Q: What does r2SCAN+rVV10 shifted to the HSE06 gap give for CsTlRuBr6 (space group P312)?
A: The direct optical absorption onset E_onset at 10 μm⁻¹ is 1.42 eV.

Task: estimate the GGA-PBEsol result for TiRu2Ni (space group I-4m2) (remark: without LO-TO splitting).
Answer: highest-frequency Γ mode without LO–TO splitting 244 1/cm

Q: What does PET-MAD-S 1.6 (machine-learned potential) give for TiW4 (space group I4/m)?
A: The compression modulus is 209 GPa.

Task: estimate the r²SCAN result for Ba2CaWN4 (space group Pbca).
Answer: E_f -1.21 eV/atom

Task: estimate the HSE result for VSb(SeO3)4 (space group P21/c).
Answer: theoretical Eg 2.86 eV

Task: estimate the r²SCAN result for LaNiPdSb2 (space group P4/nmm).
Answer: ⟨q_Bader⟩(La) 1.58 e, ⟨q_Bader⟩(Ni) -0.36 e, ⟨q_Bader⟩(Pd) -0.79 e and ⟨q_Bader⟩(Sb) -0.21 e

Q: What does r2SCAN+rVV10 give for NaGdTe2 (space group R-3m)?
A: The magnitude of the Gd quadrupole coupling constant is 2.19 MHz, the highest Gd NQR frequency is 1.19 MHz, the electric field gradient (EFG) Vzz at tellurium nuclei is -0.24 ×10²¹ V/m² and the η of the EFG at Te is 0.00.

Task: estimate the MACE-MPA-0 (machine-learned potential) result for HfTaGe (space group I4/mmm).
Answer: compression modulus 162 GPa

Q: What does r2SCAN+U give for FeSbO3 (space group Pnma)?
A: The shear modulus G is 73 GPa and the Young's modulus is 190 GPa.

Q: What does r2SCAN+rVV10 give for a-Si0.8B0.2Ox (remark: a learned potential made the glass; the cells have voids)?
A: The constant-volume specific heat (harmonic approximation, 100 K) is 0.272 J/(g K), the constant-volume specific heat (harmonic approximation, 150 K) is 0.421 J/(g K), the constant-volume specific heat (harmonic approximation, 200 K) is 0.549 J/(g K), the constant-volume specific heat (harmonic approximation, 250 K) is 0.659 J/(g K), the constant-volume specific heat (harmonic approximation, 300 K) is 0.753 J/(g K) and the constant-volume specific heat (harmonic approximation, 400 K) is 0.901 J/(g K).

Task: estimate the GGA-PBEsol result for TaSn (space group I4/mmm).
Answer: phonon resistivity ρph perpendicular to c at T = 300 K 30.27 micro-ohm cm, 300 K lattice-scattering resistivity along c 105.9 micro-ohm cm, e-ph coupling constant 0.664 and electron MFP at 300 K 3.618 nm

Task: estimate the r²SCAN result for BaSnO2 (space group P21/c).
Answer: vibrational Helmholtz energy A_vib at 50 K 40 meV per atom, vibrational Helmholtz energy A_vib at 100 K 36 meV per atom, vibrational Helmholtz energy A_vib at 200 K 17 meV per atom, vibrational Helmholtz energy A_vib at 298 K -12 meV per atom, vibrational Helmholtz energy A_vib at 600 K -140 meV per atom and vibrational Helmholtz energy A_vib at 1000 K -369 meV per atom

Q: What does r²SCAN give for the (001) face of TcCo2In4 (space group P4/mmm)?
A: The work function φ is 3.81 eV.

Task: estimate the r²SCAN result for MgV2O6 (magnesium metavanadate) (space group C2/m) (remark: doubtful: this method may have relaxed the cell to another structure than the given one).
Answer: mass density 3.165 g/cm³ and lattice parameter β (conventional cell) 98.13 degrees

Task: estimate the EAM (force field) result for Ti8FeCo7 (space group Cmmm) (middle pair).
Answer: E_int of the pair (< 0 for attraction) 0.003 eV

Task: estimate the r²SCAN result for Ba2Zn7Ga (space group P-4m2).
Answer: Fermi-level density of states 0.66 per eV per atom